DFT results

Within DFT-r2SCAN, Hf on Si's site next to interstitial H in alpha-quartz SiO2 (space group P3221) is found to have a (1+/1-) thermodynamic transition level above the valence band edge of 3.95 eV.